NiSbO2 [C2221], spins alternating (001) planes by r2SCAN → volume 13.6 Å³/atom
BiSc₃S₂Te₄ [R3m, rhombohedral] by HSE06+D3(BJ) → volume 26.5 Å³/atom